Simulation summary

## Ir3Ni intermetallic (P-6m2), (11-20) surface, 8.1 Å thin film
r2SCAN results
work function: 4.87 eV

## tin germanide Sn2Ge (C2/m), (31-2) surface
r2SCAN results
work function: 4.52 eV

## Cu3Si (I4/mmm), (001) surface, ending in half a plane of CuSi over 2 Cu
r2SCAN results
work function: 4.52 eV

## erbium tungsten boride ErWB4 (P6/mmm), (10-13) surface
r2SCAN results
work function: 3.35 eV

## ThNi2B2C (I4/mmm), (001) surface, ending in B over 2 Ni
r2SCAN results
work function: 5.50 eV

## Ho5Ge3C(10-10) slab (P6_3/mcm), outermost layer Ge, subsurface Ho
r2SCAN results
work function: 4.81 eV

## SrPt2Al2 (I4/mmm), (103) surface
r2SCAN results
work function: 3.62 eV

## MoAl4 (Cm), (001) surface, ending in Mo over 2 Al
r2SCAN results
work function: 3.69 eV

## zirconium antimonide ZrSb (Cmcm), (021) surface, outermost layer Zr, subsurface Sb and 2 Zr
r2SCAN results
work function: 3.77 eV

## yttrium platinum boride YPt2B (P6_222), (0001) surface, outermost layer YPt2, subsurface B
r2SCAN results
work function: 3.88 eV

## tantalum niobium carbide TaNb4C4 (I4/m), (001) surface, outermost layer TaNb4C4, subsurface TaNb4C4
r2SCAN results
work function: 3.73 eV

## Ta4WRu intermetallic (P4/mmm), (110) surface, 4.5 Å thin film
PBEsol results
work function: 4.53 eV

## yttrium niobium sulfide YNb3S6 (P6_3/mcm), (10-11) surface, outermost layer S, subsurface S, Nb and S
r2SCAN results
work function: 4.59 eV

## PdAu6 intermetallic (R-3m), (10-17) surface
r2SCAN results
work function: 5.16 eV

## yttrium iridium telluride Y4IrTe (Pnma), (101) surface
r2SCAN results
work function: 3.08 eV

## hafnium titanium nitride HfTi4N (C2/c), (111) surface
r2SCAN results
work function: 3.76 eV

## tantalum iridium silicide TaIrSi (F-43m), (110) surface
r2SCAN+rVV10 results
work function: 4.48 eV

## Zr2Au2In intermetallic (P4/mbm), (100) surface, outermost layer In, subsurface Au
r2SCAN results
work function: 4.61 eV

## iron nickel phosphide FeNiP (Pnma), (110) surface
r2SCAN results
work function: 4.77 eV

## RhNi2Te6 (P-31m), (10-10) surface, 11.6 Å film
vdW-DF3-opt1 results
remark: doubtful: the cells may differ in a second way, such as a distortion that only some of them made, so their differences needn't come from the stated change
work function: 5.09 eV

## La3Ni2B2N3(110) slab (I4/mmm), outermost layer 2 Ni, subsurface La3B2N3
r2SCAN results
work function: 3.21 eV

## TaRhCu intermetallic (Pnma), (013) surface
r2SCAN results
work function: 4.56 eV

## Ti2Nb3Mo4 (P-3m1), (10-13) surface
r2SCAN+rVV10 results
work function: 4.66 eV

## lanthanum nickel zinc silicide La2Ni4ZnSi3 (P-4m2), (112) surface, ISPIN = 1
r2SCAN results
work function: 3.50 eV

## half-Heusler MgPdSb(100) slab, outermost layer Pd, subsurface MgSb
r2SCAN results
work function: 4.21 eV

## CoO2, Pd substituting for Co in a sheet, 1 in 12
BEEF-vdW results
work function: 8.05 eV

## PdNi5 intermetallic (P-3m1), (10-10) surface, 8.8 Å thin film
r2SCAN results
work function: 4.61 eV

## V4WRu intermetallic (P4/mmm), (101) surface, 11.3 Å thin film
HSE06 results
work function: 3.87 eV

## titanium(II) sulfide(0001) slab (P-6m2), outermost layer a half-occupied layer of S, subsurface Ti
r2SCAN results
work function: 5.02 eV

## palladium copper antimonide PdCuSb2 (P-3m1), (10-11) surface
r2SCAN results
work function: 4.52 eV

## TbB6 (Pm-3m), (110) surface, ending in half a plane of TbB2 over 2 B
r2SCAN results
work function: 3.88 eV
expt.: TbB6 (Pm-3m): work function 3.26 eV (thermionic)

## Fe8Ga intermetallic (I4/mmm), (110) surface, 17.9 Å thin film
PBEsol results
work function: 5.07 eV